Calculated properties

We ran HSE06 + spin-orbit coupling on electron transport in B2 lead monosulfide and found that its peak thermoelectric power factor per relaxation time at 300 K is 0.98 ×10¹⁰ W/(m K² s).
We ran r2SCAN + spin-orbit coupling on hole carriers in PtErSb [F4̄3m] (remark: The undoped crystal's own electrons and holes change the coefficient by 10 μV/K or more up to 10¹⁸ per cm³ at 300 K, up to 10¹⁹ at 600 K and up to 10¹⁹ at 900 K, and the second set's often at heavier doping and lower temperature too. Those values hang on the gap, and on giving electrons and holes the same relaxation time. In the DFT code and without spin-orbit coupling, HSE06 gives these bands a gap of 0.67 eV) and found that its peak relaxation-time-normalized power factor at 600 K with S at least 100 μV K⁻¹ in absolute value is 11 ×10¹⁰ W/(m K² s) and its peak relaxation-time-normalized power factor at 900 K with S at least 100 μV K⁻¹ in absolute value is 22 ×10¹⁰ W/(m K² s).
When electron transport in rubidium tetrachloroaurate(III) (RbAuCl₄) [C2/c] is calculated with HSE06 + spin-orbit coupling (remark: The electrons are so heavy that they may hop rather than move in bands, which the calculation assumes), the peak thermoelectric power factor per relaxation time at 300 K is 15 ×10¹⁰ W/(m K² s), the peak thermoelectric power factor per relaxation time at 600 K is 16 ×10¹⁰ W/(m K² s) and the peak thermoelectric power factor per relaxation time at 900 K is 13 ×10¹⁰ W/(m K² s).
When hole carriers in Ga₂CuAsS₂ [I4̄m2] is calculated with HSE06 + spin-orbit coupling, the peak thermoelectric power factor per relaxation time at 300 K is 13 ×10¹⁰ W/(m K² s), the peak thermoelectric power factor per relaxation time at 600 K is 37 ×10¹⁰ W/(m K² s) and the peak thermoelectric power factor per relaxation time at 900 K is 59 ×10¹⁰ W/(m K² s).
When hole carriers in nitrate of potash phase II is calculated with r2SCAN + spin-orbit coupling (remark: The holes are so heavy that they may hop rather than move in bands, which the calculation assumes), the peak thermoelectric power factor per relaxation time at 300 K is 13 ×10¹⁰ W/(m K² s), the peak thermoelectric power factor per relaxation time at 600 K is 15 ×10¹⁰ W/(m K² s) and the peak thermoelectric power factor per relaxation time at 900 K is 13 ×10¹⁰ W/(m K² s).
When hole carriers in FeAsSe [P2₁/c] is calculated with r2SCAN + spin-orbit coupling (remark: The undoped crystal's own electrons and holes change the coefficient by 10 μV/K or more up to 10¹⁹ per cm³ at 600 K and up to 10²⁰ at 900 K, and the second set's often at heavier doping and lower temperature too. Those values, of which some even have their sign reversed, hang on the gap, and on giving electrons and holes the same relaxation time. r2SCAN usually makes a gap too narrow), the peak thermoelectric power factor per relaxation time at 300 K is 15 ×10¹⁰ W/(m K² s), the peak thermoelectric power factor per relaxation time at 600 K is 27 ×10¹⁰ W/(m K² s) and the peak thermoelectric power factor per relaxation time at 900 K is 29 ×10¹⁰ W/(m K² s).
We ran HSE06 + spin-orbit coupling on hole carriers in CuBS₂ [I4̄2d] and found that its peak relaxation-time-normalized power factor at 300 K with S at least 100 μV K⁻¹ in absolute value is 16 ×10¹⁰ W/(m K² s).
When hole carriers in cubic zinc telluride is calculated with r2SCAN + spin-orbit coupling, the peak relaxation-time-normalized power factor at 900 K with S at least 100 μV K⁻¹ in absolute value is 32 ×10¹⁰ W/(m K² s).
We ran r2SCAN + spin-orbit coupling on electron transport in SnSr₃Se₄ [Pmm2] (remark: The undoped crystal's own electrons and holes change the coefficient by 10 μV/K or more up to 10¹⁸ per cm³ at 900 K, and the second set's often at heavier doping and lower temperature too. Those values hang on the gap, and on giving electrons and holes the same relaxation time. r2SCAN usually makes a gap too narrow. HSE06 gives these bands a gap of 0.98 eV) and found that its peak relaxation-time-normalized power factor at 900 K with S at least 100 μV K⁻¹ in absolute value is 15 ×10¹⁰ W/(m K² s).
When hole carriers in Ge₂Ta₂O₇ [Cmc2₁] is calculated with HSE06 + spin-orbit coupling, the peak thermoelectric power factor per relaxation time at 300 K is 5.1 ×10¹⁰ W/(m K² s), the peak thermoelectric power factor per relaxation time at 600 K is 13 ×10¹⁰ W/(m K² s) and the peak thermoelectric power factor per relaxation time at 900 K is 21 ×10¹⁰ W/(m K² s).
When holes in Ca3Mg2Cu2As4 [P-3m1] is calculated with HSE06 + spin-orbit coupling, the peak relaxation-time-normalized power factor at 300 K with S at least 100 μV K⁻¹ in absolute value is 4.2 ×10¹⁰ W/(m K² s).
When electron transport in K2NiF4-type ZrSr₂O₄ is calculated with HSE06 + spin-orbit coupling, the peak thermoelectric power factor per relaxation time at 300 K is 9.0 ×10¹⁰ W/(m K² s), the peak thermoelectric power factor per relaxation time at 600 K is 18 ×10¹⁰ W/(m K² s) and the peak thermoelectric power factor per relaxation time at 900 K is 27 ×10¹⁰ W/(m K² s).
When holes in CaHfGe2O7 [C2] is calculated with HSE06 + spin-orbit coupling, the peak thermoelectric power factor per relaxation time at 300 K is 11 ×10¹⁰ W/(m K² s), the peak thermoelectric power factor per relaxation time at 600 K is 17 ×10¹⁰ W/(m K² s) and the peak thermoelectric power factor per relaxation time at 900 K is 18 ×10¹⁰ W/(m K² s).
We ran r2SCAN + spin-orbit coupling on electron transport in Ga₅AgSe₄S₄ [P4̄2m] (remark: The undoped crystal's own electrons and holes change the coefficient by 10 μV/K or more up to 10¹⁸ per cm³ at 900 K, and the second set's often at heavier doping and lower temperature too. Those values hang on the gap, and on giving electrons and holes the same relaxation time. r2SCAN usually makes a gap too narrow. HSE06 gives these bands a gap of 1.49 eV) and found that its peak thermoelectric power factor per relaxation time at 300 K is 4.4 ×10¹⁰ W/(m K² s), its peak thermoelectric power factor per relaxation time at 600 K is 16 ×10¹⁰ W/(m K² s) and its peak thermoelectric power factor per relaxation time at 900 K is 30 ×10¹⁰ W/(m K² s).
We ran HSE06 + spin-orbit coupling on hole carriers in Al₃GaO₆ [R3̄] and found that its peak thermoelectric power factor per relaxation time at 300 K is 26 ×10¹⁰ W/(m K² s) and its peak thermoelectric power factor per relaxation time at 600 K is 37 ×10¹⁰ W/(m K² s).
We ran r2SCAN + spin-orbit coupling on hole carriers in CoTaGe [Pnma] (remark: The undoped crystal's own electrons and holes change the coefficient by 10 μV/K or more up to 10²¹ per cm³ at 300 K, up to 10²¹ at 600 K and up to 10²¹ at 900 K, and the second set's often at heavier doping and lower temperature too. Those values, of which some even have their sign reversed, hang on the overlap, and on giving electrons and holes the same relaxation time. HSE06 gives these bands no gap) and found that its peak thermoelectric power factor per relaxation time at 300 K is 1.6 ×10¹⁰ W/(m K² s), its peak thermoelectric power factor per relaxation time at 600 K is 1.0 ×10¹⁰ W/(m K² s) and its peak thermoelectric power factor per relaxation time at 900 K is 0.31 ×10¹⁰ W/(m K² s).